compound  space group  method  result
ZnEu2Ge2OS6  #113  r2SCAN0  conventional cell volume (Z = 2) 544.8 Å³; volume per atom 22.70 Å³
TlCO3  #148  r2SCAN+rVV10  cell volume V (hexagonal axes, Z = 6) 430.8 Å³
CdHgS2  I-42d  MACE-MPA-0 (machine-learned potential)  conventional cell volume 427.3 Å³; number of atoms in the cell 16
Sn2Si5C  I-4  PET-MAD-S 1.6 (machine-learned potential)  conventional cell volume 317.6 Å³; number of formula units Z 2; volume per atom 19.85 Å³
GaInP2S8  #16  r2SCAN+rVV10  cell volume V 323.5 Å³; number of formula units Z 1
Pt7Ge2Si2  P3m1  SevenNet-l3i5 (machine-learned potential)  volume of the unit cell (11 atoms) 182.8 Å³
TiBa2SiP4  #5  DFT (r2SCAN)  cell volume (16 atoms) 421.1 Å³; volume per atom 26.32 Å³
WTaGe4  #65  PET-OMAD-S (machine-learned potential)  cell volume V 184.6 Å³; number of formula units Z 2
CsCl-type AlIr  -  DFT-LDA  conventional cell volume 26.23 Å³; number of atoms in the cell 2
BiTeI  #164  rev-vdW-DF2  unit cell volume (6 atoms) 229.6 Å³; volume per atom 38.26 Å³
VTiCSi  #164  rVV10  cell volume V 98.29 Å³; number of atoms in the cell 8
Fe2MoB4  #71  PET-OMat-S (machine-learned potential)  cell volume (Z = 2) 116.1 Å³
Al4Mo6Nb5Ta  #5  DFT (r2SCAN)  unit cell volume 519.3 Å³; number of formula units Z 2
NbN  #225  DFT (r2SCAN)  cell volume V 88.11 Å³; number of atoms in the cell 8; volume per atom 11.01 Å³
CdNi2Sc3  #123  BLYP  unit cell volume (Z = 1) 110.3 Å³
RbCs3O2  #166  DFT (r2SCAN)  unit cell volume (hexagonal axes) 1213 Å³; number of formula units Z 6; volume per atom 33.70 Å³
cubic perovskite HfPbO3  -  DFT (r2SCAN)  unit cell volume (Z = 1) 70.55 Å³; volume per atom 14.11 Å³
Cr3SrO4  #223  DFT (r2SCAN)  conventional cell volume (Z = 2) 190.6 Å³; volume per atom 11.91 Å³
Cd2SeTe  #156  DFT (PBE)  volume of the conventional unit cell 131.8 Å³; number of formula units Z 1
MgZrPdIn  F-43m  vdW-DF-cx  unit cell volume (16 atoms) 306.6 Å³; volume per atom 19.16 Å³
Mg5Sb4  #64  DFT (r2SCAN)  volume of the conventional unit cell (36 atoms) 894.6 Å³
AlBe4PS4  #4  DFT (PBE)  unit cell volume (20 atoms) 315.0 Å³; volume per atom 15.75 Å³
NiPdCaSrAs4  #1  DFT (PBEsol)  volume of the unit cell (Z = 2) 319.6 Å³
L21 SnFe2Ti  -  SevenNet-l3i5 (machine-learned potential)  volume of the conventional unit cell 220.2 Å³; number of atoms in the cell 16
RuYNaH6  #216  DFT (r2SCAN)  unit cell volume 342.1 Å³; number of atoms in the cell 36
TiAuS2  #166  DFT (r2SCAN)  volume of the unit cell (hexagonal axes, Z = 3) 226.3 Å³
La2CoGa8  P4/mmm  DFT (PBEsol)  conventional cell volume 211.3 Å³; number of formula units Z 1; volume per atom 19.21 Å³
bcc Fe  -  hybrid DFT (HSE06)  unit cell volume (2 atoms) 24.68 Å³
Al6P5As  #21  GFN1-xTB (tight binding)  cell volume (24 atoms) 514.7 Å³
WHfCN  #123  DFT (PBEsol)  unit cell volume (Z = 1) 43.28 Å³
Ge4SSe2Te  #6  rev-vdW-DF2  cell volume 194.1 Å³; number of atoms in the cell 8
VNbLiF6  #102  r2SCAN+rVV10  unit cell volume (18 atoms) 205.7 Å³